{"compound": "rhombohedral ordered Ga0.5Al0.5As", "space_group": "R-3m", "method": "PBEsol", "volume of the conventional unit cell (hexagonal axes) [Å³]": 222.2, "number of atoms in the cell": 12}
{"compound": "La2Mg3Cd5", "space_group": "Amm2", "method": "r2SCAN", "volume of the conventional unit cell [Å³]": 517.6, "number of formula units Z": 2}
{"compound": "rhombohedral BaSrNCl", "space_group": "R3m", "method": "PBEsol+D3(BJ)", "volume of the conventional unit cell (hexagonal axes) [Å³]": 285.3, "number of atoms in the cell": 12}
{"compound": "hexagonal silica (SiO2)", "space_group": "P6222", "method": "PET-OMat-S (machine-learned potential)", "volume of the conventional unit cell [Å³]": 126.2, "number of formula units Z": 3, "volume per atom [Å³]": 14.02}
{"compound": "UBi", "space_group": "Fm-3m", "method": "PET-OMat-S (machine-learned potential)", "volume of the conventional unit cell [Å³]": 261.1, "number of formula units Z": 4}
{"compound": "hexagonal YAuGe", "space_group": "P63mc", "method": "PET-OMat-S (machine-learned potential)", "volume of the conventional unit cell [Å³]": 127.3, "number of atoms in the cell": 6}
{"compound": "hexagonal ordered Zr0.5Ti0.5Pt3", "space_group": "P63/mmc", "method": "r2SCAN", "volume of the conventional unit cell [Å³]": 251.4, "number of atoms in the cell": 16}
{"compound": "rock-salt ytterbium telluride", "method": "r2SCAN", "volume of the conventional unit cell [Å³]": 247.1, "number of atoms in the cell": 8}
{"compound": "hexagonal sodium telluride (Na2Te)", "space_group": "P63/mmc", "method": "PBE", "volume of the conventional unit cell [Å³]": 170.4, "number of atoms in the cell": 6}
{"compound": "cubic krypton (Kr)", "space_group": "Fm-3m", "method": "LDA", "volume of the conventional unit cell (4 atoms) [Å³]": 151.1}
{"compound": "orthorhombic Sr3CaO4", "space_group": "Cmmm", "method": "rigid-ion Morse (force field)", "volume of the conventional unit cell [Å³]": 257.9, "number of formula units Z": 2}
{"compound": "AlB2-type YB2", "space_group": "P6/mmm", "method": "PBE", "volume of the conventional unit cell (3 atoms) [Å³]": 36.30, "volume per atom [Å³]": 12.10}
{"compound": "monoclinic Ca6O5F", "space_group": "C2/m", "method": "r2SCAN", "volume of the conventional unit cell [Å³]": 332.4, "number of atoms in the cell": 24}
{"compound": "Ge2Se", "space_group": "Cmcm", "method": "r2SCAN+D4", "volume of the conventional unit cell (12 atoms) [Å³]": 298.0}
{"compound": "tetragonal cupric oxide (CuO)", "space_group": "P42/mmc", "method": "PBE", "volume of the conventional unit cell [Å³]": 45.06, "number of atoms in the cell": 4, "volume per atom [Å³]": 11.26}
{"compound": "SnPI", "space_group": "Cm", "method": "PET-MAD-S 1.6 (machine-learned potential)", "volume of the conventional unit cell [Å³]": 766.7, "number of formula units Z": 8, "volume per atom [Å³]": 31.95}
{"compound": "tetragonal ScAg8", "space_group": "I4/mmm", "method": "PBEsol", "volume of the conventional unit cell [Å³]": 307.5, "number of atoms in the cell": 18}
{"compound": "Al4PSb3", "space_group": "Pmm2", "method": "PBEsol", "volume of the conventional unit cell [Å³]": 213.4, "number of formula units Z": 1}
{"compound": "rhombohedral HfWCN", "space_group": "R3m", "method": "MACE-MPA-0 (machine-learned potential)", "volume of the conventional unit cell (hexagonal axes) [Å³]": 132.6, "number of formula units Z": 3}
{"compound": "tetragonal YRu2P2", "space_group": "I4/mmm", "method": "r2SCAN", "volume of the conventional unit cell [Å³]": 155.6, "number of formula units Z": 2}
{"compound": "Mn3FeGe3", "space_group": "Pm", "method": "r2SCAN", "volume of the conventional unit cell [Å³]": 1082, "number of atoms in the cell": 77}
{"compound": "C16H11BrO", "space_group": "P21/c", "method": "HSE06+D3", "volume of the conventional unit cell (Z = 4) [Å³]": 1230}
{"compound": "Tl2Ba2CuO6", "space_group": "Cmce", "method": "r2SCAN", "volume of the conventional unit cell (44 atoms) [Å³]": 706.6}
{"compound": "CsScP2Se2S5", "space_group": "C2", "method": "r2SCAN+rVV10", "volume of the conventional unit cell (22 atoms) [Å³]": 587.6}
{"compound": "Cr3CoPdNi", "space_group": "P4mm", "method": "PBE", "remark": "doubtful", "volume of the conventional unit cell (Z = 1) [Å³]": 75.77}
{"compound": "orthorhombic CdSn3Zn2O6", "space_group": "Cmm2", "method": "rev-vdW-DF2", "volume of the conventional unit cell [Å³]": 421.9, "number of atoms in the cell": 24}
{"compound": "monoclinic La2IrRu2Ni", "space_group": "C2/m", "method": "optB88-vdW", "volume of the conventional unit cell [Å³]": 222.1, "number of formula units Z": 2}
{"compound": "Zr9CoPd9Pb8Bi", "space_group": "Imm2", "method": "PBEsol", "volume of the conventional unit cell (Z = 2) [Å³]": 1186, "volume per atom [Å³]": 21.17}
{"compound": "calcium carbide-III", "method": "LDA", "volume of the conventional unit cell (12 atoms) [Å³]": 180.2, "volume per atom [Å³]": 15.02}
{"compound": "vacancy-ordered double perovskite Rb2SnCl6", "space_group": "Fm-3m", "method": "PET-MAD-S 1.6 (machine-learned potential)", "volume of the conventional unit cell (Z = 4) [Å³]": 1048}
{"compound": "orthorhombic Cu2CdSiSe2Te2", "space_group": "Fmm2", "method": "HSE06", "volume of the conventional unit cell (Z = 4) [Å³]": 813.2}
{"compound": "orthorhombic Cs3RbNi2O4", "space_group": "Amm2", "method": "r2SCAN+rVV10", "volume of the conventional unit cell [Å³]": 493.4, "number of atoms in the cell": 20}